{"compound": "BaSrZnN2", "space_group": "I4mm", "method": "r2SCAN meta-GGA", "energy above the convex hull [meV per atom]": 33, "cohesive energy per atom [eV per atom]": 3.61, "density ρ [g/cm³]": 5.07}
{"compound": "Na₂MnTe₂", "space_group": "Ibam", "method": "r²SCAN+rVV10", "energy above the convex hull [meV per atom]": 0.0, "cohesive energy per atom [eV per atom]": 3.08, "density ρ [g/cm³]": 4.12, "energy of formation including the spin-orbit interaction [eV per atom]": -0.923}
{"compound": "2H-AgGaO₂", "method": "r2SCAN meta-GGA", "energy above the convex hull [meV per atom]": 0.0, "cohesive energy per atom [eV per atom]": 4.27, "density ρ [g/cm³]": 7.27}
{"compound": "LaHgO₂Br", "space_group": "P2₁/m", "method": "r2SCAN meta-GGA", "energy above the convex hull [meV per atom]": 20, "cohesive energy per atom [eV per atom]": 4.41, "density ρ [g/cm³]": 7.32, "energy of formation including the spin-orbit interaction [eV per atom]": -2.131}
{"compound": "Tl2Hg3Se4", "space_group": "C2/c", "method": "r²SCAN+rVV10", "energy above the convex hull [meV per atom]": 0.0, "cohesive energy per atom [eV per atom]": 2.30, "density ρ [g/cm³]": 8.83, "energy of formation including the spin-orbit interaction [eV per atom]": -0.312}